Simulation summary

At the derived from AMSET without the carriers' screening of phonons (r2SCAN's bands fitted to HSE06's, with spin-orbit coupling), and from the phonons' Boltzmann equation (r2SCAN+rVV10) level, AlZnAsS (R3m, No. 160) shows a p-type zT_max at 600 K with κ<sub>lat</sub> extrapolated from 300 K of 0.068. At the derived from AMSET without the carriers' screening of phonons (r2SCAN's bands fitted to HSE06's, with spin-orbit coupling), and from the phonons' Boltzmann equation (r2SCAN) level, Ag2Ga2SeS3 (C2) shows a p-type zT_max at 600 K with κ<sub>lat</sub> extrapolated from 300 K of 0.68. At the derived from AMSET without the carriers' screening of phonons (r2SCAN's bands fitted to HSE06's, with spin-orbit coupling), and from the phonons' Boltzmann equation (r2SCAN) level, HgP<sub>2</sub> (Pna2<sub>1</sub>, No. 33) (temperature: 300) shows a p-type zT_max at 600 K with κ<sub>lat</sub> extrapolated from 300 K of 0.92.